First-principles data

Within GGA-PBEsol, kotulskite (PdTe) (space group P63/mmc) is found to have a unit-cell volume of 84.04 Å³, a number of formula units Z of 2 and a volume per atom of 21.01 Å³.
MgLa4Ag2Zn (space group R-3m) was studied in GGA-PBEsol, where its conventional cell volume (hexagonal axes) equals 644.7 Å³, its number of atoms in the cell equals 24 and its volume per atom equals 26.86 Å³.
InNiSb (space group F-43m) was studied in PET-OMAD-S (machine-learned potential), where its unit cell volume equals 238.4 Å³, its number of formula units Z equals 4 and its volume per atom equals 19.86 Å³.
Mg2La2Sb2C (space group I4/mmm) was studied in MACE-MPA-0 (machine-learned potential), where its volume of the unit cell (14 atoms) equals 349.9 Å³.
Au2CdSnSeTe3 (space group Cm) was studied in GGA-PBEsol, where its unit-cell volume (Z = 2) equals 496.3 Å³.
Within PET-OMAD-S (machine-learned potential), SrAl2ZrO6 (space group R32) is found to have a unit cell volume (hexagonal axes, Z = 3) of 305.3 Å³.
TiWO5 (space group Amm2) was studied in HISS, where its unit cell volume equals 176.9 Å³ and its number of atoms in the cell equals 14.
MnIrSi (space group Pnma) was studied in GGA-PBEsol, where its volume of the conventional unit cell (12 atoms) equals 162.2 Å³.